According to r2SCAN meta-GGA, Ga3AlP4 [I-42m] (remark: without LO-TO splitting) has an ω<sub>max</sub>(Γ) of 445 cm⁻¹.